DFT results

orthorhombic Pt14IrRh (Amm2, #38) was studied in DFT-r2SCAN, where its unscreened plasma frequency equals 5.00 eV, its Fermi velocity vF (rms) equals 3.06 ×10⁵ m/s, its λ × ρ0 equals 6.79 ×10⁻¹⁶ Ω m², its minimum plasma frequency equals 3.51 eV, its maximum Drude plasma frequency equals 5.61 eV and its ρλ product along the best axis equals 5.64 ×10⁻¹⁶ Ω m².
hexagonal AuAg2Sr3Ba3 (P-62m, #189) was studied in DFT-r2SCAN, where its unscreened plasma frequency equals 2.09 eV, its Fermi velocity vF (rms) equals 2.80 ×10⁵ m/s, its λ × ρ0 equals 33.7 ×10⁻¹⁶ Ω m², its minimum plasma frequency equals 1.86 eV, its maximum Drude plasma frequency equals 2.49 eV and its ρλ product along the best axis equals 25.3 ×10⁻¹⁶ Ω m².
Within DFT-r2SCAN, cubic NbFe2Ge (Fm-3m, #225) is found to have an unscreened plasma frequency of 3.70 eV, a Fermi velocity vF (rms) of 4.88 ×10⁵ m/s and a λ × ρ0 of 18.4 ×10⁻¹⁶ Ω m².
Within DFT-r2SCAN, tetragonal In5ScY4 (P4/mmm, #123) is found to have an unscreened plasma frequency of 3.30 eV, a Fermi velocity vF (rms) of 4.91 ×10⁵ m/s, a λ × ρ0 of 26.7 ×10⁻¹⁶ Ω m², a minimum plasma frequency of 2.52 eV, a maximum Drude plasma frequency of 3.63 eV and a ρλ product along the best axis of 22.5 ×10⁻¹⁶ Ω m².
tetragonal Ga3PtCa (I4mm, #107) was studied in DFT-r2SCAN, where its unscreened plasma frequency equals 5.93 eV, its Fermi velocity vF (rms) equals 8.35 ×10⁵ m/s, its λ × ρ0 equals 12.2 ×10⁻¹⁶ Ω m², its minimum plasma frequency equals 5.69 eV, its maximum Drude plasma frequency equals 6.05 eV and its ρλ product along the best axis equals 11.3 ×10⁻¹⁶ Ω m².
Within DFT-r2SCAN, CrFe2Ni (I4/mmm) is found to have an unscreened plasma frequency of 5.01 eV, a Fermi velocity vF (rms) of 4.56 ×10⁵ m/s, a λ × ρ0 of 9.72 ×10⁻¹⁶ Ω m², a minimum plasma frequency of 4.95 eV, a maximum Drude plasma frequency of 5.13 eV and a ρλ product along the best axis of 9.59 ×10⁻¹⁶ Ω m².
Within DFT-r2SCAN, orthorhombic Na3N (Pnma, #62) is found to have an unscreened plasma frequency of 0.39 eV, a Fermi velocity vF (rms) of 2.06 ×10⁵ m/s, a λ × ρ0 of 971 ×10⁻¹⁶ Ω m², a minimum plasma frequency of 0.37 eV, a maximum Drude plasma frequency of 0.40 eV and a ρλ product along the best axis of 805 ×10⁻¹⁶ Ω m².